Simulation summary

formula	space group	system	functional	result
cadmium zinc telluride CdZnTe2	Cm	-	r2SCAN+SOC	σ/τ (undoped, best-conducting axis, 600 K) 2.6e-05 ×10¹⁸ per Ω m s; σ/τ (undoped, best-conducting axis, 900 K) 0.0024 ×10¹⁸ per Ω m s; second-highest principal conductivity over scattering time at 600 K without doping 2.4e-05 ×10¹⁸ per Ω m s; second-highest principal conductivity over scattering time at 900 K without doping 0.0022 ×10¹⁸ per Ω m s; smallest eigenvalue of the σ/τ tensor at zero doping and 600 K 2.1e-05 ×10¹⁸ per Ω m s; smallest eigenvalue of the σ/τ tensor at zero doping and 900 K 0.0020 ×10¹⁸ per Ω m s
Sn2(PO4)Cl	P-1	-	r2SCAN+rVV10	decomposition energy per O2 released 6.56 eV per molecule; mass loss as O2 in the first decomposition step 17.4 %
TlInGe2Br8	P-1	-	r2SCAN+rVV10	average partial charge on thallium by Bader partitioning 0.72 e; average partial charge on indium by Bader partitioning 1.51 e; average partial charge on germanium by Bader partitioning 1.00 e; average partial charge on bromine by Bader partitioning -0.53 e
La4Ni3O10	I4/mmm	(101) surface, ending in NiO over O, NiO, O and La and, on the other side, ending in O over NiO, O and La	r2SCAN meta-GGA	averaged surface energy E_surf 1.39 J/m²; average isotropic surface stress (positive = tensile) 1.6 N/m